Calculated properties

Q: What does r²SCAN give for cesium silver aluminum telluride (Cs₂AgAl₃Te₆) [C2/c, #15]?
A: The unit cell volume is 3584 Å³ and the number of atoms in the cell is 96.

Task: estimate the HSE result for Hf2Ti2Cu3 [P3m1].
Answer: cell volume V (Z = 1) 113.2 Å³

Q: What does Stillinger-Weber (force field) give for cadmium mercury zinc selenide (CdHg₂Zn₃Se₆) [Cm, #8]?
A: The volume of the conventional unit cell (Z = 2) is 605.9 Å³ and the volume per atom is 25.24 Å³.

Task: estimate the GGA-PBEsol result for intermetallic MgSn₅ [Cmmm, #65].
Answer: volume of the conventional unit cell 305.7 Å³ and number of atoms in the cell 12

Q: What does r²SCAN give for WIr [Pnma]?
A: The volume of the unit cell (Z = 4) is 119.4 Å³.

Q: What does r²SCAN give for intermetallic Pt₃Ag [C2/m, #12]?
A: The cell volume is 125.2 Å³ and the number of formula units Z is 2.

Q: What does LDA give for Al₂AgCuC₂O₂Cl₈ [P1, #1]?
A: The unit cell volume is 346.9 Å³ and the number of formula units Z is 1.

Q: What does PBEsol+D3 give for Al₆N₅P [Cm, #8]?
A: The unit-cell volume (24 atoms) is 280.9 Å³.

Q: What does PET-OMat-S (machine-learned potential) give for scandium sulfide (Sc₂S₃) [C2/m, #12]?
A: The volume of the unit cell is 428.7 Å³ and the number of formula units Z is 4.

Q: What does r2SCAN+rVV10 give for Zn₄B₆O₁₂Se [I4̄3m, #217]?
A: The unit-cell volume (Z = 2) is 449.0 Å³.

Task: estimate the r²SCAN result for intermetallic MgCo [P4/mmm, #123].
Answer: unit cell volume 93.24 Å³ and number of formula units Z 3

Task: estimate the optB88-vdW result for barium strontium zirconium oxide (BaSrZr₂O₆) [Fm3̄m, #225].
Answer: unit-cell volume 591.8 Å³, number of formula units Z 4 and volume per atom 14.79 Å³